DFT results

formula & symmetry & theory & result \\
\hline
SnHf$_{3}$O$_{8}$ & I$\bar{4}$2m, tetragonal & PBE & volume of the conventional unit cell (Z = 2) 277.0 Å³; volume per atom 11.54 Å³ \\
CaCd4Se4Te & Cm & optB88-vdW & volume of the conventional unit cell 513.9 Å³; number of atoms in the cell 20 \\
La$_{9}$Ba$_{3}$O$_{15}$N & Pm, monoclinic & r2SCAN & volume of the conventional unit cell (28 atoms) 494.5 Å³; volume per atom 17.66 Å³ \\
Pb2OF2 & P42/nmc & r2SCAN+rVV10 & volume of the conventional unit cell 372.6 Å³; number of formula units Z 4; volume per atom 18.63 Å³ \\
rock-salt VN & - & BEEF-vdW & volume of the conventional unit cell (Z = 4) 70.72 Å³ \\
SnGe2O6 & C222 & rigid-ion Morse (force field) & volume of the conventional unit cell (18 atoms) 345.7 Å³ \\
Na4La3BiS8 & R-3m & r2SCAN+rVV10 & volume of the conventional unit cell (hexagonal axes, 48 atoms) 1186 Å³ \\
CuCsSe & Cmcm, orthorhombic & HSE06 & volume of the conventional unit cell (12 atoms) 521.4 Å³ \\
W$_{2}$NbTa$_{3}$Hf$_{2}$Si$_{4}$ & Pm, monoclinic & r2SCAN & volume of the conventional unit cell (12 atoms) 193.8 Å³ \\
Be$_{2}$CuIr & Fm$\bar{3}$m, cubic & r2SCAN & volume of the conventional unit cell (16 atoms) 163.2 Å³ \\
AuNi & P4/nmm, tetragonal & r2SCAN+rVV10 & volume of the conventional unit cell (4 atoms) 55.52 Å³ \\
GaAl3P3As & Amm2 & r2SCAN & volume of the conventional unit cell 336.9 Å³; number of formula units Z 2; volume per atom 21.06 Å³ \\
BeMnSiO$_{5}$H & P2$_{1}$/c, monoclinic & r2SCAN & volume of the conventional unit cell (Z = 4) 338.4 Å³ \\
LiLaCdSb2 & Pmmm & LDA & volume of the conventional unit cell (5 atoms) 122.0 Å³ \\
RhMgF$_{6}$ & R$\bar{3}$, rhombohedral & r2SCAN & volume of the conventional unit cell (hexagonal axes) 293.0 Å³; number of atoms in the cell 24; volume per atom 12.21 Å³ \\
CuSc$_{6}$Te$_{2}$ & P$\bar{6}$2m, hexagonal & PBEsol & volume of the conventional unit cell 190.3 Å³; number of formula units Z 1; volume per atom 21.15 Å³ \\
NaSi & C2/c, monoclinic & r2SCAN & volume of the conventional unit cell 757.8 Å³; number of atoms in the cell 32; volume per atom 23.68 Å³ \\
Cs2PdCl2F4 & I4/mmm & r2SCAN & volume of the conventional unit cell (Z = 2) 408.6 Å³ \\
SnTiBa$_{2}$O$_{6}$ & P4/mmm, tetragonal & r2SCAN+rVV10 & volume of the conventional unit cell 133.5 Å³; number of formula units Z 1; volume per atom 13.35 Å³ \\
Bi2Se3 & C2/m & r2SCAN+D3(BJ)-ATM+SOC & volume of the conventional unit cell (Z = 2) 290.3 Å³ \\
BaCr2F7 & C2 & r2SCAN & volume of the conventional unit cell 538.0 Å³; number of formula units Z 4 \\
LaGaPb & P63/mmc & MACE-MPA-0 (machine-learned potential) & volume of the conventional unit cell (Z = 2) 171.9 Å³; volume per atom 28.65 Å³ \\
RuCsRb$_{2}$F$_{6}$ & Fm$\bar{3}$m, cubic & SevenNet-l3i5 (machine-learned potential) & volume of the conventional unit cell (40 atoms) 880.3 Å³ \\
Pd$_{7}$Y$_{3}$As$_{4}$ & C2/m, monoclinic & r2SCAN & volume of the conventional unit cell 497.8 Å³; number of formula units Z 2 \\
GeSCl$_{2}$ & Pnna, orthorhombic & r2SCAN & volume of the conventional unit cell 493.3 Å³; number of formula units Z 4 \\
RhNb & P4/mmm, tetragonal & LDA & volume of the conventional unit cell (Z = 1) 30.01 Å³ \\
wurtzite-derived Zn$_{2}$PN$_{3}$ & - & r2SCAN & volume of the conventional unit cell (24 atoms) 250.6 Å³ \\
Th2O(AsO3)(AsO4) & Cm & r2SCAN & volume of the conventional unit cell 367.9 Å³; number of atoms in the cell 24 \\
VCa$_{2}$OF$_{6}$ & Cc, monoclinic & PBE+U & volume of the conventional unit cell (Z = 4) 575.6 Å³ \\
Cu$_{3}$Ge & Pm$\bar{3}$m, cubic & PBEsol & volume of the conventional unit cell (4 atoms) 48.90 Å³ \\
Sn$_{2}$HgMgP$_{4}$ & I$\bar{4}$, tetragonal & r2SCAN & volume of the conventional unit cell 403.4 Å³; number of atoms in the cell 16; volume per atom 25.21 Å³ \\
Cu$_{5}$Co & C2/m, monoclinic & r2SCAN & volume of the conventional unit cell 137.2 Å³; number of atoms in the cell 12 \\